Na2PtS2 [Immm, orthorhombic], +1.6% uniaxial strain along [010]
functional: WC
remark: doubtful
electron effective mass m*: 0.41 m₀

HfSn2SiO8 [Pmm2, orthorhombic]
functional: DFT (PBEsol)
electron effective mass m*: 0.29 m₀

Rb3TlOs2O8 [P-3m1, trigonal]
functional: r2SCAN meta-GGA
electron effective mass m*: 6.40 m₀

BaHfAs2O8 [C2/m, monoclinic]
functional: DFT (PBEsol)
remark: doubtful
electron effective mass m*: 0.50 m₀

Zn2OCl2 [Fddd], +0.5% uniaxial strain along [001]
functional: r2SCAN meta-GGA
electron effective mass m*: 0.32 m₀

ScNaTe2 [P-3m1, trigonal]
functional: mBJ
electron effective mass m*: 0.88 m₀

CS2 [Cmce, orthorhombic]
functional: rVV10
remark: doubtful
electron effective mass m*: 0.91 m₀

Sr2MgBN3 [P4/mmm, tetragonal]
functional: HLE17
electron effective mass m*: 0.23 m₀

BiCd(BF4)F6 [P21/c, monoclinic]
functional: r2SCAN meta-GGA
electron effective mass m*: 0.98 m₀

WMo3Te4Se4 [P3m1, trigonal]
functional: r2SCAN+rVV10
electron effective mass m*: 0.71 m₀

MgGa2Se3Te [P1, triclinic]
functional: SCAN+rVV10
electron effective mass m*: 0.20 m₀

In5AlSb6 [Pmm2]
functional: r2SCAN meta-GGA
electron effective mass m*: 0.02 m₀

RbScSn2F8 [P-1, triclinic]
functional: r2SCAN meta-GGA
electron effective mass m*: 0.80 m₀

LaSbO4 [I41/a, tetragonal]
functional: r2SCAN meta-GGA
electron effective mass m*: 0.51 m₀

RbOsF6 [R-3m, rhombohedral]
functional: HSE06 hybrid DFT
remark: doubtful
electron effective mass m*: 6.02 m₀

KAgC2 [P4/mmm]
functional: r2SCAN meta-GGA
electron effective mass m*: 0.56 m₀

C6H12Se2 [P-1, triclinic], at 2 GPa
functional: rVV10
electron effective mass m*: 2.24 m₀

ordered InSe0.25S1.75 [Cm, monoclinic]
functional: DFT-LDA
remark: doubtful: the gap is so narrow that the bands may be inverted
electron effective mass m*: 0.19 m₀

Rb4TlLa3O8 [R-3m, rhombohedral]
functional: r2SCAN meta-GGA
electron effective mass m*: 0.42 m₀

MgBeZn4S6 [Cm, monoclinic]
functional: GLLB-SC
electron effective mass m*: 0.26 m₀

CuInSi2O6 [R3, rhombohedral]
functional: DFT (PBEsol)
remark: doubtful: the gap is so narrow that the bands may be inverted
electron effective mass m*: 0.36 m₀

Ga3BPAs2Sb [P1]
functional: HSE06 hybrid DFT
remark: doubtful
electron effective mass m*: 0.19 m₀

CsPbRhF6 [Imma, orthorhombic]
functional: r2SCAN meta-GGA
electron effective mass m*: 2.30 m₀

stannite-type Cu2FeGeSe4
functional: r2SCAN meta-GGA
electron effective mass m*: 1.40 m₀